Calculated properties

Within r²SCAN, H12 K2 N6 Sn1 (R-3) is found to have a field gradient Vzz (K) of -1.73 ×10²¹ V/m², a field gradient's asymmetry (K) of 0.00, a quadrupole coupling size (K) of 2.53 MHz, a highest NQR line (K) of 1.26 MHz, a field gradient Vzz (Sn) of 1.47 ×10²¹ V/m² and a field gradient's asymmetry (Sn) of 0.00. Within r2SCAN+U, MnCr3P6Te2O24 (P1) is found to have a field gradient Vzz (Mn) of 8.34 ×10²¹ V/m², a field gradient's asymmetry (Mn) of 0.54, a quadrupole coupling size (Mn) of 66.5 MHz and a highest NQR line (Mn) of 19.0 MHz. Within r²SCAN, ScInO3 (R-3) is found to have a field gradient Vzz (Sc) of 1.97 ×10²¹ V/m², a field gradient's asymmetry (Sc) of 0.00, a quadrupole coupling size (Sc) of 10.5 MHz, a highest NQR line (Sc) of 2.25 MHz, a field gradient Vzz (In) of 4.16 ×10²¹ V/m² and a field gradient's asymmetry (In) of 0.00. Within r²SCAN, Mg2Cu3Zn (R-3m) is found to have a field gradient Vzz (Mg) of -0.02 ×10²¹ V/m², a field gradient Vzz (Cu) of -5.00 ×10²¹ V/m², a field gradient's asymmetry (Cu) of 0.34, a quadrupole coupling size (Cu) of 26.6 MHz, a highest NQR line (Cu) of 13.6 MHz and a field gradient Vzz (Zn) of -6.16 ×10²¹ V/m². Within r²SCAN, Si6 V1 W2 (C222) is found to have a field gradient Vzz (V) of -2.11 ×10²¹ V/m², a field gradient's asymmetry (V) of 0.31, a quadrupole coupling size (V) of 2.65 MHz, a highest NQR line (V) of 0.563 MHz, a field gradient Vzz (W) of -8.79 ×10²¹ V/m² and a field gradient's asymmetry (W) of 0.09. Within r²SCAN, V2NiAu (P4/mmm) is found to have a field gradient Vzz (V) of 1.03 ×10²¹ V/m², a field gradient's asymmetry (V) of 0.93, a quadrupole coupling size (V) of 1.29 MHz, a highest NQR line (V) of 0.250 MHz, a field gradient Vzz (Ni) of -1.03 ×10²¹ V/m² and a field gradient's asymmetry (Ni) of 0.00. Li2BaSiS4 (I-42m) was studied in r²SCAN, where its field gradient Vzz (Li) equals 0.174 ×10²¹ V/m², its field gradient's asymmetry (Li) equals 0.00, its quadrupole coupling size (Li) equals 0.168 MHz, its highest NQR line (Li) equals 0.084 MHz, its field gradient Vzz (Ba) equals -2.37 ×10²¹ V/m² and its field gradient's asymmetry (Ba) equals 0.00. As2 Ba1 In1 O8 (C2/m) was studied in r²SCAN, where its field gradient Vzz (Ba) equals -17.1 ×10²¹ V/m², its field gradient's asymmetry (Ba) equals 0.05, its quadrupole coupling size (Ba) equals 97.4 MHz, its highest NQR line (Ba) equals 48.7 MHz, its field gradient Vzz (In) equals -3.74 ×10²¹ V/m² and its field gradient's asymmetry (In) equals 0.34. La2MgWO6 (P-1) was studied in r2SCAN+U, where its field gradient Vzz (La) equals -12.5 ×10²¹ V/m², its field gradient's asymmetry (La) equals 0.83, its quadrupole coupling size (La) equals 62.1 MHz, its highest NQR line (La) equals 12.3 MHz, its field gradient Vzz (Mg) equals 0.71 ×10²¹ V/m² and its field gradient's asymmetry (Mg) equals 0.63. C9H7NO2 (P21) was studied in r2SCAN+rVV10, where its field gradient Vzz (N) equals -6.57 ×10²¹ V/m², its field gradient's asymmetry (N) equals 0.15, its quadrupole coupling size (N) equals 3.25 MHz and its highest NQR line (N) equals 2.56 MHz. Bi2 O5 P1 (C2/c) was studied in r²SCAN, where its field gradient Vzz (P) equals -1.39 ×10²¹ V/m² and its field gradient's asymmetry (P) equals 0.56. Al1 Fe1 Mn1 (P4/nmm) was studied in r²SCAN, where its field gradient Vzz (Al) equals -1.00 ×10²¹ V/m², its field gradient's asymmetry (Al) equals 0.00, its quadrupole coupling size (Al) equals 3.53 MHz and its highest NQR line (Al) equals 1.06 MHz.